First-principles data

- InGa7N8 (Cmm2): GFN1-xTB (tight binding) conventional cell volume 421.0 Å³, number of formula units Z 2
- HfZr2W6 (I4_1/amd): r2SCAN meta-GGA cell volume V (36 atoms) 662.8 Å³